Simulation summary

compound; symmetry; method; Si–neighbour distance averaged over the 3 closest atoms [Å]; Ge–neighbour distance averaged over the 3 closest atoms [Å]
Y₂Au₂SiGe; No. 8; DFT (r2SCAN); 2.492; 2.584